Calculated properties

Compound  Symmetry  Theory  Unscreened plasma energy of free electrons [eV]  Lowest plasmon [eV]  Plasmonic quality −ε1/ε2 at 633 nm  Sunlight absorbed by an opaque piece [%]  Daylight through a 10 nm film [%]  Mean interband ε2 from 800 to 2500 nm
cubic CuIn2  Fm-3m  r2SCAN meta-GGA  8.51  11.99  0.25  21  10  22